Computed values

* RhNiSc$_{6}$ (No. 139): r²SCAN energy above the convex hull 72 meV/atom, cohesive energy per atom 4.62 eV per atom, total density of states (TDOS) at E$_{F}$ 0.75 per eV per atom, Sommerfeld parameter γ from the bare DOS at E$_{F}$ 14.08 mJ/(mol K²), density ρ 4.32 g cm⁻³
* InAu$_{6}$Sb (No. 123): r²SCAN energy above the convex hull 86 meV/atom, cohesive energy per atom 3.18 eV per atom, total density of states (TDOS) at E$_{F}$ 0.33 per eV per atom, Sommerfeld parameter γ from the bare DOS at E$_{F}$ 6.32 mJ/(mol K²), density ρ 15.51 g cm⁻³, formation energy with SOC 0.013 eV per atom
* Y2RhIr (P4/mmm): r²SCAN energy above the convex hull 16 meV/atom, cohesive energy per atom 6.08 eV per atom, total density of states (TDOS) at E$_{F}$ 0.30 per eV per atom, Sommerfeld parameter γ from the bare DOS at E$_{F}$ 2.88 mJ/(mol K²), density ρ 9.84 g cm⁻³, formation energy with SOC -0.861 eV per atom
* BaSrS2 (R-3m): r²SCAN+rVV10 phonon entropy at 50 K 16.4 J/(mol K), phonon entropy at 100 K 52.0 J/(mol K), phonon entropy at 200 K 108.0 J/(mol K), phonon entropy at 298 K 145.2 J/(mol K), phonon entropy at 600 K 213.2 J/(mol K), phonon entropy at 1000 K 264.0 J/(mol K)